Simulation summary

crystal	symmetry	theory	result
Pr$_{5}$Tl$_{3}$	I4/mcm, no. 140	r2SCAN	electrons per atom (filled shells, Pr 5d) 2.1; band centre from the Fermi level (filled shells, Pr 5d) -1.22 eV; electrons per atom (filled shells, Tl 6s) 1.3; band centre from the Fermi level (filled shells, Tl 6s) -6.56 eV; electrons per atom (filled shells, Tl 6p) 2.3; band centre from the Fermi level (filled shells, Tl 6p) -1.25 eV
Ra$_{3}$PaO$_{6}$	R$\bar{3}$, no. 148	r2SCAN	electrons per atom (filled shells, Pa 6d) 1.7; band centre from the Fermi level (filled shells, Pa 6d) -2.41 eV; electrons per atom (filled shells, Pa 5f) 1.6; band centre from the Fermi level (filled shells, Pa 5f) -1.30 eV; electrons per atom (filled shells, O 2p) 5.0; band centre from the Fermi level (filled shells, O 2p) -1.44 eV